TlLuO2 (R-3m) by r²SCANh => volume of the unit cell (hexagonal axes, Z = 3) 193.0 Å³
Ge7Sn (P-43m) by DFT (LDA) => volume of the unit cell 185.5 Å³, number of formula units Z 1, volume per atom 23.19 Å³